Calculated properties

Task: estimate the r2SCAN, from the Fermi surface result for Hf2CAs in P63/mmc.
Answer: directionally averaged Drude plasma energy 4.50 eV

Q: What does r2SCAN, from the Fermi surface give for ScZr2Te in I-4?
A: The directionally averaged Drude plasma energy is 1.38 eV.

Q: What does r2SCAN, from the Fermi surface give for Cs2Nb3Sn5Br in R-3m?
A: The directionally averaged Drude plasma energy is 3.25 eV.

Task: estimate the r2SCAN+rVV10, from the Fermi surface result for Ba2GeP in Pnma.
Answer: directionally averaged Drude plasma energy 1.65 eV

Task: estimate the r2SCAN+rVV10, from the Fermi surface result for Ba2Ge5Si in Amm2.
Answer: directionally averaged Drude plasma energy 5.78 eV

Task: estimate the r2SCAN+rVV10, from the Fermi surface result for Hf2TaTe2 in I4/mmm.
Answer: directionally averaged Drude plasma energy 3.58 eV

Task: estimate the r2SCAN, from the Fermi surface result for IrBe2Zn in Fm-3m.
Answer: directionally averaged Drude plasma energy 8.17 eV

Q: What does PBEsol, from the Fermi surface give for Rh3PbBiS2 in R-3m?
A: The directionally averaged Drude plasma energy is 2.61 eV.

Task: estimate the r2SCAN, from the Fermi surface result for CaLa3Zn4Te2 in R-3m.
Answer: directionally averaged Drude plasma energy 1.63 eV

Q: What does r2SCAN+rVV10, from the Fermi surface give for Li5Al6F4 in P-3m1?
A: The directionally averaged Drude plasma energy is 6.06 eV.

Q: What does r2SCAN, from the Fermi surface give for Ni3HgSnS2 in R-3m?
A: The directionally averaged Drude plasma energy is 2.09 eV.

Q: What does PBEsol, from the Fermi surface give for Os2Be in I4/mmm?
A: The directionally averaged Drude plasma energy is 6.39 eV.

Q: What does r2SCAN, from the Fermi surface give for TaRhP in Pnma?
A: The directionally averaged Drude plasma energy is 3.12 eV.

Task: estimate the r2SCAN, from the Fermi surface result for LiRu2Si in Fm-3m.
Answer: directionally averaged Drude plasma energy 8.69 eV

Q: What does r2SCAN, from the Fermi surface give for L21 Au2CuAl?
A: The directionally averaged Drude plasma energy is 9.00 eV.

Q: What does r2SCAN, from the Fermi surface give for La3Cu4P4O2 in I4/mmm?
A: The directionally averaged Drude plasma energy is 2.69 eV.